With r²SCAN with HSE06 band edges, we obtain for N vacancy in Mg8B5N10I (space group Imma) (site 16j at 0.14 0.04 0.65) (remark: further charges may be stable) a zero-phonon line (ZPL) for hole capture at q = 0 of 2.97 eV, a Franck–Condon shift for hole capture at charge 0 of 0.99 eV, a ⟨ħω⟩ (h⁺ capture, initial q = 0) of 105 meV, a classical activation barrier to radiationless hole capture at a centre of charge 0 of 0.98 eV, an emission maximum assuming radiative hole capture by a center of charge 0 of 1.98 eV and a full width at half maximum of the emission band at 300 K for hole capture at charge 0 of 0.77 eV.